{"compound": "Mg4ZnSe5", "space_group": "R3m", "system": "magnesium vacancy (V_Mg), site 3a at 0 0 0.4", "method": "r2SCAN+rVV10 with HSE06 band edges", "full width at half maximum of the emission band at room temperature for electron capture at charge -1 [eV]": 0.42}
{"compound": "Ba2SrSn3O9", "space_group": "Cmmm", "method": "DFT-PBEsol", "heat of formation [eV atom⁻¹]": -2.33}
{"compound": "TeSe2", "space_group": "C2/m", "system": "free-standing 2D crystal, 1 layer", "method": "r2SCAN+D3(BJ)", "reciprocal of the direction-averaged inverse hole effective mass [m₀]": 0.491}
{"compound": "Ca2Cr2O7", "space_group": "P-1", "method": "r2SCAN+U", "Curie temperature [K]": 18, "MFA critical temperature Tc [K]": 89, "asymptotic Curie temperature [K]": 83, "magnon energy bandwidth [meV]": 98, "spin wave stiffness D [meV Å²]": 20, "exchange stiffness [pJ/m]": 0.12}
{"compound": "InAl3As4", "space_group": "P-43m", "method": "DFT-r2SCAN", "shear modulus [GPa]": 40.0, "Young's modulus E [GPa]": 101, "Poisson's ratio": 0.26, "crystal density [g/cm^3]": 4.26, "hydrostatic bulk modulus [GPa]": 71.0, "universal elastic anisotropy (AU)": 0.51}
{"compound": "Sr12RhBi6", "space_group": "R-3", "method": "r2SCAN+rVV10", "D(EF) with spin-orbit interaction [per eV per atom]": 0.25}
{"compound": "Hg4S3Se", "space_group": "I4/mmm", "method": "AM05", "volume [Å³/atom]": 21.2}
{"compound": "double perovskite NiMnIn2O6", "method": "r2SCAN+U", "elastic constant C44 [GPa]": 91.5, "elastic constant C55 [GPa]": 78.5, "elastic constant C66 [GPa]": 92.1, "elastic constant C15 [GPa]": -5.6, "elastic constant C25 [GPa]": -8.0, "elastic constant C35 [GPa]": 4.7}